Calculated properties

formula, symmetry, functional, remark, result
orthorhombic NiPdSi2, "Pmn21, no. 31", SevenNet-0 (machine-learned potential), doubtful: it relaxed to a cell whose proportions differ from the given one's by over 8%, volume of the conventional unit cell (8 atoms) 108.3 Å³
tetragonal VTiC2, "P4/mmm, no. 123", DFT-PBEsol, -, volume of the conventional unit cell 37.08 Å³; number of atoms in the cell 4
trigonal Zn5Hg3Te8, "P3m1, no. 156", PET-OMat-S (machine-learned potential), -, volume of the conventional unit cell (16 atoms) 515.4 Å³; volume per atom 32.22 Å³
orthorhombic BaSi, "Cmcm, no. 63", PBE+D3(BJ), -, volume of the conventional unit cell 242.2 Å³; number of atoms in the cell 8
trigonal ZrAg3F10, "P-3m1, no. 164", DFT (r2SCAN), -, volume of the conventional unit cell 207.2 Å³; number of formula units Z 1
tetragonal InPt5Ge, "P4/mmm, no. 123", DFT (r2SCAN), -, volume of the conventional unit cell 114.4 Å³; number of atoms in the cell 7
monoclinic Pt6Hf4Cd3Mg, "Pm, no. 6", DFT-PBEsol, doubtful: it relaxed to a cell whose proportions differ from the given one's by over 8%, volume of the conventional unit cell (14 atoms) 260.9 Å³; volume per atom 18.64 Å³
trigonal NbTaCCl2, "P3m1, no. 156", r2SCAN+rVV10, -, volume of the conventional unit cell (5 atoms) 84.70 Å³
tetragonal PdNb6Ta, "I4/mmm, no. 139", PET-MAD-S 1.6 (machine-learned potential), -, volume of the conventional unit cell (Z = 2) 283.1 Å³
hexagonal Hf2ScB6, "P6/mmm, no. 191", DFT (r2SCAN), -, volume of the conventional unit cell (Z = 1) 89.19 Å³
orthorhombic CoW5, "Cmmm, no. 65", DFT-PBEsol, -, volume of the conventional unit cell (Z = 2) 179.0 Å³
cubic InCo2Zr, "Fm-3m, no. 225", OFR2, -, volume of the conventional unit cell (Z = 4) 238.3 Å³; volume per atom 14.90 Å³
URu2Si2, I4/mmm, rev-vdW-DF2, -, volume of the conventional unit cell (Z = 2) 162.8 Å³
orthorhombic Zn11Ca2Ba, "Immm, no. 71", hybrid DFT (HSE06), -, volume of the conventional unit cell 555.5 Å³; number of formula units Z 2
La2ZnPdO6, P21/c, DFT (r2SCAN), -, volume of the conventional unit cell 249.4 Å³; number of formula units Z 2; volume per atom 12.47 Å³
monoclinic WCr3, "C2/m, no. 12", DFT-PBEsol, doubtful: it relaxed to a cell whose proportions differ from the given one's by over 8%, volume of the conventional unit cell (Z = 2) 99.13 Å³; volume per atom 12.39 Å³
tetragonal SnNbSc, "P4/nmm, no. 129", r2SCAN+rVV10, -, volume of the conventional unit cell (Z = 2) 128.5 Å³; volume per atom 21.42 Å³
tetragonal Pt3RhLa2Ge4, "P-4m2, no. 115", DFT-PBEsol, -, volume of the conventional unit cell 187.9 Å³; number of formula units Z 1
orthorhombic IrY3, "Pnma, no. 62", DFT (r2SCAN), -, volume of the conventional unit cell (16 atoms) 434.7 Å³
tetragonal Al5CoGd, "P4/mmm, no. 123", DFT (r2SCAN), -, volume of the conventional unit cell 119.9 Å³; number of formula units Z 1
cubic W2NbTa, "Fm-3m, no. 225", HISS, -, volume of the conventional unit cell (16 atoms) 265.6 Å³
orthorhombic PdCuO2, "Pmmm, no. 47", DFT (r2SCAN), -, volume of the conventional unit cell 46.68 Å³; number of formula units Z 1; volume per atom 11.67 Å³
cubic AuCs, "Fm-3m, no. 225", DFT (r2SCAN), -, volume of the conventional unit cell 384.2 Å³; number of formula units Z 4
monoclinic Cu2PbO2, "C2/c, no. 15", revTPSS, -, volume of the conventional unit cell 290.0 Å³; number of formula units Z 4
BaSrCr4O8, Immm, PBE+U, -, volume of the conventional unit cell 402.1 Å³; number of formula units Z 2
monoclinic Zn6STe5, "Cm, no. 8", Stillinger-Weber (force field), -, volume of the conventional unit cell (24 atoms) 643.6 Å³; volume per atom 26.82 Å³
orthorhombic CuRu63, "Fmm2, no. 42", DFT-PBEsol, -, volume of the conventional unit cell (Z = 4) 3405 Å³
wurtzite ZnSe, -, PET-OMAD-S (machine-learned potential), -, volume of the conventional unit cell 89.50 Å³; number of atoms in the cell 4; volume per atom 22.37 Å³
rhombohedral ZnRu4Mo3, "R-3m, no. 166", N12, -, volume of the conventional unit cell (hexagonal axes) 342.3 Å³; number of formula units Z 3
trigonal Hf5S6Se4, "P3m1, no. 156", SevenNet-0+D3(BJ) (machine-learned potential), -, volume of the conventional unit cell 334.2 Å³; number of formula units Z 1
monoclinic GaLiBr4, "P21/c, no. 14", r2SCAN+rVV10, -, volume of the conventional unit cell 669.4 Å³; number of atoms in the cell 24; volume per atom 27.89 Å³
tetragonal Al2LuLaO6, "I-42m, no. 121", DFT-PBE, -, volume of the conventional unit cell 213.3 Å³; number of formula units Z 2